Simulation summary

compound & symmetry & case & theory & remark & result \\
\hline
AlGeTe$_{3}$ & No. 162 & ultrathin sheet, 2-layer-thick film & HSE06+D3 & - & cleavage energy 0.20 J/m2 \\
Na$_{2}$CeNpCl$_{8}$ & No. 2 & - & r²SCAN+U & - & sizes of spin moments (with spin-orbit coupling, Ce) 0.98 μB; sizes of spin moments (with spin-orbit coupling, Np) 3.55 μB; net spin moment (with spin-orbit coupling) 4.87 μB per formula unit \\
Ba$_{2}$CoRhO$_{6}$ & No. 139 & - & r²SCAN+U & - & site moments (Co) 2.85 μB; site moments (Rh) 1.02 μB \\
B$_{3}$As$_{2}$P & No. 36 & - & HSE06+D3 & - & calculated least direct gap 1.74 eV; calculated band gap with spin-orbit coupling 1.69 eV; density 4.72 g/cm³; energy above competing phases 12 meV/atom \\
LiAgHfCl6 & P-31c & - & DFT (r2SCAN) & - & electron mass (in the ab plane) 1.5 m_e; electron mass (along c) 1.0 m_e \\
RbAg2PSe4 & I222 & - & r²SCAN+rVV10 & - & nearest neighbours (P–Se) 2.22 Å; nearest neighbours (Ag–Se) 2.57 Å; nearest neighbours (Rb–Se) 3.40 Å \\
Mg$_{2}$PbS$_{3}$ & No. 164 & - & MACE-MPA-0 (machine-learned potential) & - & formation energy -1.08 eV/atom \\
Ti$_{8}$C$_{3}$N$_{2}$ & No. 12 & - & DFT (r2SCAN) & - & field gradient Vzz (N) 0.58 ×10²¹ V/m²; field gradient's asymmetry (N) 0.72; quadrupole coupling size (N) 0.287 MHz; highest NQR line (N) 0.267 MHz \\
Sc$_{4}$Pd$_{2}$Cu & No. 166 & - & DFT (r2SCAN) & metallic, and in good metals electrons carry most of the heat & bulk over shear modulus 3.30; longitudinal sound speed 4.81 km/s; transverse sound speed 2.24 km/s; mean sound speed 2.52 km/s; Debye temperature 279 K; minimum lattice thermal conductivity 0.71 W/(m K) \\
Ba$_{2}$Cu$_{3}$P$_{4}$ & No. 72 & - & r²SCAN + SOC & The undoped crystal's own electrons and holes change the coefficient by 10 μV/K or more up to 10²¹ per cm³ at 300 K, up to 10²¹ at 600 K and up to 10²¹ at 900 K, and the second set's often at heavier doping and lower temperature too. Those values, of which some even have their sign reversed, hang on the overlap, and on giving electrons and holes the same relaxation time. r2SCAN can close a real gap. HSE06 gives these bands no gap & undoped Seebeck coefficient with scattering by density of states (300 K) -17 μV/K; undoped Seebeck coefficient with scattering by density of states (600 K) -22 μV/K; undoped Seebeck coefficient with scattering by density of states (900 K) -26 μV/K \\
LiSr$_{2}$Mg$_{2}$AlN$_{4}$ & No. 14 & - & hybrid DFT (HSE06) & - & calculated band gap 3.13 eV \\
Zn2SnO4 & P4122 & Ho on Zn's site, site 4c at 0.25 0.25 0.38, in the growth that favours it most & r²SCAN with HSE06 band edges & - & formation energy with Fermi level at valence band top (charge +1) -1.82 eV; formation energy with Fermi level at valence band top (charge 0) 1.41 eV \\